First-principles data

We ran r²SCAN on Sr3Cu2IrO9 in P-3m1 and found that its nearest-neighbour Cu–O distance is 1.91 Å, its nearest-neighbour Ir–O distance is 1.92 Å and its nearest-neighbour Sr–O distance is 2.69 Å.
When Pd8GaTe2 in C2/m is calculated with r²SCAN, the plasma energy ħω_p is 3.65 eV, the square root of the mean-square Fermi velocity is 4.81 ×10⁵ m/s, the bulk resistivity × electron mean free path is 18.8 ×10⁻¹⁶ Ω m², the min. plasma freq. is 3.18 eV, the ħω_p (max) is 3.87 eV and the figure of merit ρλ along the optimal transport axis is 17.0 ×10⁻¹⁶ Ω m².
We ran HSE on C_B in Hf4In2BN in P-3m1 (1 out of 4) and found that its DOS near EF (about ±0.4 eV) is 0.277 states/eV per atom.
We ran r2SCAN+U on SrCeTi2O6 in I-42m and found that its 5d-projected electron count per Ce site in the occupied bands is 1.1, its occupied Ce 5d band center relative to the Fermi level is -6.18 eV, its 4f-projected electron count per Ce site in the occupied bands is 1.2, its occupied Ce 4f band center relative to the Fermi level is -1.99 eV, its 3d-projected electron count per Ti site in the occupied bands is 2.1 and its occupied Ti 3d band center relative to the Fermi level is -5.44 eV.